Simulation summary

* BaHfS3 (P4/mbm): DFT (r2SCAN) magnitude of the Hf quadrupole coupling constant 489 MHz, highest pure quadrupole resonance frequency of hafnium 105 MHz
* Zn2PN3 (Cmc2_1), +2% strain along [100], no Poisson relaxation: r2SCAN+D3(BJ) average electronic part of the relative permittivity 5.052, directionally averaged long-wavelength refractive index 2.248
* ordered Ca3In1.5Al0.5 (P2_1/m): DFT (r2SCAN) electronic density of states at the Fermi level N(E_F) 0.36 per eV per atom
* BaCu2 (Fd-3m), keeping the BaPd2 lattice: OFR2 DOS within ~0.2 eV of E_F 0.357 states/eV per atom
* Pt2Ga2Al (P-3m1): DFT (r2SCAN) Pt 5d partial density of states at the Fermi level per eV per Pt atom 0.12, Ga 4s partial density of states at the Fermi level per eV per Ga atom 0.046, Ga 4p partial density of states at the Fermi level per eV per Ga atom 0.14, Al 3p partial density of states at the Fermi level per eV per Al atom 0.16
* Ba4Au3Ge (Pmm2): DFT (r2SCAN) Bader volume averaged over Ba sites 30.8 Å^3, Bader volume averaged over Au sites 37.0 Å^3, Bader volume averaged over Ge sites 35.2 Å^3
* BaRh2Zn (R3m): DFT (r2SCAN) net magnetic moment μ 0.09 μ_B/atom
* Sr3B6O11F2 (P2_1), Cl incorporated on the O sublattice, on the 2a site, fractional coordinates 0.05, 0.48, 0.45: r2SCAN with HSE06 band edges trap level E_t − E_v (+1/−1) 4.75 eV, trap depth E_c − E_t (+1/−1) 2.50 eV